{"formula": "α′-FeCo(110) surface", "case": "slab: large", "xc": "BEEF-vdW, on RPBE's structures", "ΔE_ads of H* (DFT, BEEF-vdW) [eV]": -0.40, "ΔE_ads of Cl* (DFT, BEEF-vdW) [eV]": -1.57, "BEEF-vdW adsorption energy of H relative to that of Cl [eV]": 1.17}